We ran DFT-r2SCAN on rhombohedral americium phosphide (AmP) (R$\bar{3}$m) (remark: not the ground state) and found that its magnetic moment per formula unit is 0.00 μB.
When rhombohedral calcium mercury oxide (CaHgO$_{2}$) (R$\bar{3}$m) is calculated with HSEsol, the magnetic moment per formula unit is 0.00 μB.
We ran WC on tetragonal cobalt fluoride (CoF$_{2}$) (P4$_{2}$/mnm) (remark: other calculations of this phase find no net moment) and found that its magnetic moment per formula unit is 3.0 μB.
We ran r²SCAN+rVV10 on BiF3 (Pnma) and found that its magnetic moment per formula unit is 0.00 μB.
When orthorhombic GeO$_{2}$ (Pbca) is calculated with DFT-r2SCAN, the magnetic moment per formula unit is 0.00 μB.
When rhombohedral NiCu$_{2}$Al$_{3}$ intermetallic (R$\bar{3}$m) is calculated with DFT-r2SCAN, the magnetic moment per formula unit is 0.00 μB.
We ran DFT-PBE on trigonal FeRhNi$_{2}$ intermetallic (P3m1) (remark: another spin order may be lower) and found that its magnetic moment per formula unit is 4.77 μB.
When cubic rubidium thallium scandium fluoride (RbTl$_{2}$ScF$_{6}$) (Fm$\bar{3}$m) is calculated with r²SCAN+rVV10, the magnetic moment per formula unit is 0.00 μB.
When monoclinic Br$_{5}$InSeTi (Pc) is calculated with r²SCAN+rVV10, the magnetic moment per formula unit is 0.00 μB.
When Heusler Au$_{2}$GdIn is calculated with DFT-r2SCAN (remark: the magnetic order is undecided), the magnetic moment per formula unit is 0.00 μB.
We ran DFT-r2SCAN on orthorhombic Zr$_{3}$Ni$_{2}$Zn$_{9}$ intermetallic (Immm) and found that its magnetic moment per formula unit is 0.00 μB.
We ran r²SCANh on cubic Ba$_{2}$BiO$_{6}$Ta and found that its magnetic moment per formula unit is 0.00 μB.
When hexagonal calcium tin germanide (Ca$_{6}$Sn$_{2}$Ge) (P$\bar{6}$2m) is calculated with DFT-r2SCAN, the magnetic moment per formula unit is 0.00 μB.
When monoclinic copper titanium oxide (Cu$_{3}$Ti$_{2}$O$_{6}$) (C2/m) is calculated with DFT-r2SCAN (remark: the magnetic order is undecided), the magnetic moment per formula unit is 0.00 μB.
We ran r²SCAN+rVV10 on Sc4P3Se (Cmmm) and found that its magnetic moment per formula unit is 0.00 μB.
We ran r²SCAN+U on triclinic Nb$_{2}$NiO$_{10}$Te$_{2}$ (P$\bar{1}$) and found that its magnetic moment per formula unit is 0.00 μB.